ThLiRbCl6 (P-31c, trigonal) | r²SCAN + spin-orbit coupling | spin-splitting energy ΔE (VB): 0.00 meV | valence-band spin-splitting strength αv: 0.00 eV Å | conduction-band spin splitting: 0.00 meV | linear spin-splitting coefficient of the conduction band: 0.00 eV Å
Au2FeCuO6 (C2/c, monoclinic) | r²SCAN+U | 46 component of the elastic stiffness tensor in Voigt notation: 0.8 GPa